Calculated properties

GGA-PBEsol predicts that ScNbO₄ (scandium orthoniobate) (Pmn2₁, No. 31) has a cell volume V (Z = 2) of 135.6 Å³ and a volume per atom of 11.30 Å³.

r²SCAN gives HfNb₂Si₆ (C222, No. 21) a cell volume V (18 atoms) of 270.0 Å³ and a volume per atom of 15.00 Å³.

r²SCAN predicts that La₂TiN₂Te₂ (I4/mmm, No. 139) has a cell volume V of 307.5 Å³ and a number of formula units Z of 2.

MACE-MPA-0 (machine-learned potential) predicts that Pt3Si2 (R-3m) has a cell volume V (hexagonal axes) of 493.5 Å³ and a number of formula units Z of 6.

r²SCAN gives Dy₂Mn₃Si₅ (P4/mnc, No. 128) a cell volume V of 618.0 Å³ and a number of formula units Z of 4.

GGA-PBE gives eta-carbide Mo₃Mn₃C a cell volume V (112 atoms) of 1366 Å³.

r²SCAN gives TaNb3Co2Si4 (C2) a cell volume V of 279.4 Å³ and a number of formula units Z of 2.

PET-OMAD-S (machine-learned potential) predicts that Nb4RhPt3 (P4/mmm) has a cell volume V of 125.4 Å³ and a number of formula units Z of 1.

rVV10 predicts that VPtSSe₃ (Pm, No. 6) has a cell volume V (Z = 1) of 125.8 Å³.

PET-OMAD-S (machine-learned potential) gives BaCaCdAsBi (Cmc2₁, No. 36) a cell volume V (Z = 4) of 611.5 Å³ and a volume per atom of 30.58 Å³.

GGA-PBEsol gives NbPS (Immm, No. 71) a cell volume V (Z = 4) of 189.5 Å³.

r²SCAN predicts that HoOsB₂ (Pnma, No. 62) has a cell volume V of 196.2 Å³ and a number of formula units Z of 4.